1. PtPdTm₂Sb₂ (space group P4̄m2), 1 + 1 superlattice: HSE12 (remark: doubtful: the cells may be in different spin or electronic states, so their differences needn't come from the stated change) magnetic moment 0.67 μB per atom
2. PdMgF₆ (space group R3̄), (101̄0) slab, 4.3 Å film: DFT-r2SCAN mean NN distance 1.897 Å, film thickness t from the outermost nuclear positions 5.366 Å, shortest nearest-neighbor distance 1.836 Å
3. Sc₂PbTe₄ (space group Cmcm): r2SCAN+rVV10 principal component of the electric field gradient at the lead site 40.0 ×10²¹ V/m², asymmetry parameter η of the Pb EFG tensor 0.01, principal component of the electric field gradient at the scandium site -1.58 ×10²¹ V/m², asymmetry parameter η of the Sc EFG tensor 0.16, Sc quadrupolar coupling magnitude 8.41 MHz, highest ν_NQR(Sc) 1.80 MHz
4. Pt₃CoMg₄Sb₄ (space group P4̄3m): PET-OMat-S (machine-learned potential) isotropic aggregate VS 1.949 km/s, Debye characteristic temperature from elastic data 237.3 K
5. Ge–Sb–Te glass (26 at.% Ge, 41 at.% Sb and 33 at.% Te): r2SCAN+rVV10 (remark: a learned potential made the glass) dens. 5.910 g/cm^3, Young's modulus of elasticity 33.557 GPa, mean number of nearest neighbours 3.113, bond length averaged over all bonds 2.791 Å, formation energy E_f 0.087 eV atom⁻¹
6. ZnPtZr₂ (space group P4/mmm): DFT-r2SCAN per-atom electron population of the occupied Zr(4d) states 3.2, mean energy of the filled zirconium 4d states measured from the Fermi level -2.43 eV, per-atom electron population of the occupied Pt(5d) states 8.9, mean energy of the filled platinum 5d states measured from the Fermi level -4.11 eV, per-atom electron population of the occupied Zn(3d) states 9.9, mean energy of the filled zinc 3d states measured from the Fermi level -7.52 eV
7. Au₂Cu₂Se₇ (space group P1̄): r2SCAN+rVV10 modulus of rigidity 12.8 GPa, Young's modulus of elasticity 32.4 GPa, negative ratio of transverse to axial strain 0.27, crystallographic density Dx 6.40 g/cm^3, incompressibility K 19.0 GPa, universal elastic anisotropy index 3.1
8. CuPd₆Nb (space group P4/mmm), neutral Pd vacancy defect (VPd) (next to 4 Nb and 8 Pd), 32-atom cell: N12 electronic DOS in a window of about ±0.4 eV centered on the Fermi energy 0.717 states/eV per atom